DFT (r2SCAN) gives Pb<sub>4</sub>SrBaTe<sub>6</sub> (space group C2/m) (-2.4% uniaxial strain parallel to [010]) a first-shell Pb bond distance (max.) of 3.355 angstrom and a strain averaged over the two transverse directions of 0.782 %.